First-principles data

r2SCAN+rVV10 shifted to the HSE06 gap gives CrGeRbSe<sub>3</sub> (space group P2<sub>1</sub>/m) a calculated absorption edge offset above E<sub>g</sub> of 0.29 eV, a threshold energy for direct absorption of 10 per micrometer of 1.94 eV, an α<sub>dir</sub>(589 nm) of 9.5 per μm and a photovoltaic efficiency limit of a 0.5 μm film from direct optical transitions of 24.8 %.